Simulation summary

crystal & space group & theory & bulk/shear modulus ratio & P-wave velocity V$_{P}$ [km s⁻¹] & transverse elastic wave velocity v$_{t}$ [km s⁻¹] & mean sound velocity v$_{m}$ [km s⁻¹] & Debye temperature θ$_{D}$ [K] & κ$_{L}$,min [W/mK] \\
\hline
Sb$_{3}$O$_{4}$Cl & P2/c & DFT (r2SCAN) & 2.18 & 3.43 & 1.83 & 2.04 & 231 & 0.57 \\